Calculated properties

Formula  Symmetry  Theory  D(EF) [per eV per atom]
NbNi4Zn5  P4/mmm  r²SCAN  0.51